| formula | functional | net magnetisation per magnetic atom with non-collinear spins allowed [μB] |
|---|---|---|
| wolframite-type NiMoO4 | r2SCAN+U | 0.00 |